Calculations on Sr2CoSe3O9 (space group P-1) with r2SCAN+U yield a minimum Se–O interatomic distance of 1.68 Å, a minimum Co–O interatomic distance of 2.05 Å and a minimum Sr–O interatomic distance of 2.51 Å. With r2SCAN, we obtain for InCo6Sc12 (space group Im-3) a d_NN(Co–Co) of 2.14 Å, a minimum Sc–Co interatomic distance of 2.48 Å and a minimum Sc–In interatomic distance of 3.19 Å. With r2SCAN+rVV10, we obtain for AlIn2KCl6 (space group P-3m1) a minimum Al–Cl interatomic distance of 2.34 Å, a minimum In–Cl interatomic distance of 3.03 Å and a minimum K–Cl interatomic distance of 3.10 Å. With r2SCAN+rVV10, we obtain for PtTeCl2 (space group P21/m) a minimum Pt–Cl interatomic distance of 2.45 Å and a minimum Te–Cl interatomic distance of 2.49 Å. Calculations on Cu4Ni2Y3 (space group C2/m) with r2SCAN yield a minimum Ni–Cu interatomic distance of 2.37 Å, a minimum Y–Cu interatomic distance of 2.95 Å and a minimum Y–Ni interatomic distance of 2.95 Å. Calculations on Ga3RuMg2 (space group R-3m) with r2SCAN yield a minimum Ru–Ga interatomic distance of 2.56 Å and a minimum Mg–Ga interatomic distance of 2.94 Å. Calculations on Pd5YSi2 (space group Immm) with r2SCAN yield a minimum Pd–Si interatomic distance of 2.35 Å and a minimum Y–Si interatomic distance of 3.13 Å. Calculations on Cs2CaPu3O12 (space group P-1) with r2SCAN+U yield a minimum Pu–O interatomic distance of 1.84 Å, a minimum Ca–O interatomic distance of 2.31 Å and a minimum Cs–O interatomic distance of 3.32 Å.